Simulation summary

Calculations on Ac2Ge2Te (Cmmm) with r²SCAN+rVV10 yield a total magnetic moment of 0.00 μB/formula unit. Calculations on TaVCoB<sub>5</sub> (R-3m, No. 166) with r2SCAN yield a total magnetic moment of 0.00 μB/formula unit. Calculations on Zr<sub>2</sub>Ga<sub>2</sub>SiTe (Cmcm, No. 63) with r²SCAN+rVV10 yield a total magnetic moment of 0.00 μB/formula unit. Calculations on Ti<sub>3</sub>GaGe<sub>2</sub>Sb<sub>2</sub>Te (P-4m2, No. 115) with r2SCAN yield a total magnetic moment of 0.00 μB/formula unit. Calculations on Rb<sub>2</sub>AgAs (Cmcm, No. 63) with r²SCAN+rVV10 yield a total magnetic moment of 0.00 μB/formula unit. With PBEsol, we obtain for Fe3Ir6GeSi2 (P-3m1) (remark: another spin order may be lower) a total magnetic moment of 10.46 μB/formula unit. Calculations on CdGa<sub>5</sub>O<sub>8</sub> (F-43m, No. 216) with r2SCAN yield a total magnetic moment of 0.00 μB/formula unit. Calculations on Li<sub>5</sub>NpO<sub>6</sub> (C2/m, No. 12) with r2SCAN yield a total magnetic moment of 0.00 μB/formula unit.